Simulation summary

Ga4SbAs3 (P-43m), As vacancy, in the growth that favours it most / r2SCAN+rVV10 with HSE06 band edges / formation energy ΔEf with the Fermi level at the center of the bandgap: 1.93 eV
wurtzite-derived beryllium silicon nitride, Hᵢ, growth conditions giving the lowest defect formation energy / r2SCAN with HSE06 band edges / formation energy ΔEf with the Fermi level at the center of the bandgap: 2.45 eV
X1-lanthanum oxyorthosilicate, v_{O}, crystallographic site 4e at (0.11, 0.13, 0.95), synthesis conditions most favoring the defect / r2SCAN with HSE06 band edges (remark: further charges may be stable) / formation energy ΔEf with the Fermi level at the center of the bandgap: -0.04 eV
MgInAlTe4 (I-4), Mg on In's site, in the growth that favours it most / r2SCAN+rVV10 with HSE06 band edges (remark: further charges may be stable) / formation energy ΔEf with the Fermi level at the center of the bandgap: 0.32 eV
InSb2S4Cl (C2/m), Cl vacancy, in the growth that favours it most / r2SCAN+rVV10 with HSE06 band edges (remark: further charges may be stable) / formation energy ΔEf with the Fermi level at the center of the bandgap: 0.89 eV
gallium nitride, Cr_{Ga}, growth conditions giving the lowest defect formation energy / r2SCAN with HSE06 band edges / formation energy ΔEf with the Fermi level at the center of the bandgap: 0.95 eV
yttrium(III) telluride (R-3m), Hᵢ, growth conditions giving the lowest defect formation energy / r2SCAN+rVV10 with HSE06 band edges / formation energy ΔEf with the Fermi level at the center of the bandgap: 1.58 eV
Sm2Ti2O5S2 (I4/mmm), interstitial H, in the growth that favours it most / r2SCAN with HSE06 band edges (remark: further charges may be stable) / formation energy ΔEf with the Fermi level at the center of the bandgap: 0.94 eV
2H-molybdenum sulfide selenide (P6₃mc), v_{S}, growth conditions giving the lowest defect formation energy / r2SCAN+rVV10 with HSE06 band edges / formation energy ΔEf with the Fermi level at the center of the bandgap: 1.88 eV
Ca₂Se₃O₈ (P-1), Y_{Ca}, 2i site, fractional coordinates 0.26, 0.54, 0.65, growth regime where this defect forms most readily / r2SCAN with HSE06 band edges (remark: further charges may be stable) / formation energy ΔEf with the Fermi level at the center of the bandgap: 0.52 eV
wolframite-type InVO4 (P2/c), interstitial O, in the growth that favours it most / r2SCAN with HSE06 band edges / formation energy ΔEf with the Fermi level at the center of the bandgap: 3.22 eV
C₁₅H₁₃ClN₂O₂S (P-1), v_{C}, 2i site at (0.24, 0.99, 0.43), in equilibrium with the host's decomposition products / r2SCAN+rVV10 with HSE06 band edges (remark: further charges may be stable) / formation energy ΔEf with the Fermi level at the center of the bandgap: 0.18 eV